r2SCAN+rVV10 gives the (40-1) surface of Sc2GeTe4 (C2/m) (ending in half a plane of Ge over Te, from the bulk band edges) a surface electron affinity (EA) of 4.43 eV.